DFT results

derived from HSE06, and from the study of self-trapping (r²SCAN+rVV10, with the carrier's self-interaction removed), with any spin-orbit correction predicts that Ca9Zn(AsO4)6(O2) (P1) has a computed Eg (incl. any SOC shift) − STH level depth of 1.21 eV.